DFT results

formula  space group  theory  result
ScTb6S8  Fm-3m, No. 225  r2SCAN  r2SCAN plasma frequency 4.45 eV; 300 K resistivity of 8-nm-wide square nanowires calculated with the r²SCAN functional 39.3 μΩ·cm; resistivity due to phonon scattering at 77 K, calculated with Ziman's formula 5.02 μΩ·cm; Drude momentum relaxation time at room temperature calculated with r²SCAN 8.4 fs; temperature coefficient of resistivity (TCR) due to electron-phonon scattering at room temperature, calculated with r2SCAN 0.361 % per K; resistivity ratio of the least conductive to the most conductive direction at the r2SCAN level 1.00
CdAuZr  P6_3/mmc, No. 194  r2SCAN  r2SCAN plasma frequency 4.11 eV; 300 K resistivity of 8-nm-wide square nanowires calculated with the r²SCAN functional 29.4 μΩ·cm; electrical resistivity due to phonon scattering at 77 K, calculated with Ziman's formula and the r2SCAN functional 6.47 μΩ·cm; Drude relaxation time at room temperature 9.03 fs; temperature coefficient of resistivity (TCR) due to electron-phonon scattering at room temperature, calculated with r2SCAN 0.347 % per K; resistivity ratio of the least conductive to the most conductive direction at the r2SCAN level 2.39
HfY5N6  C2/m, No. 12  r2SCAN  r2SCAN plasma frequency 3.91 eV; 300 K resistivity of 8-nm-wide square nanowires calculated with the r²SCAN functional 48.5 μΩ·cm; electrical resistivity due to phonon scattering at 77 K, calculated with Ziman's formula and the r2SCAN functional 1.03 μΩ·cm; Drude momentum relaxation time at room temperature calculated with r²SCAN 17.4 fs; temperature coefficient of resistivity (TCR) due to electron-phonon scattering at room temperature, calculated with r2SCAN 0.480 % per K; resistivity ratio of the least conductive to the most conductive direction at the r2SCAN level 1.22